According to r²SCAN, BaGa4O7 (barium gallium oxide) (Pmn2_1, orthorhombic) (at 600 K) has a 50% thermal conductivity accumulation frequency of 60 cm⁻¹ and a 90% thermal conductivity accumulation frequency of 360 cm⁻¹.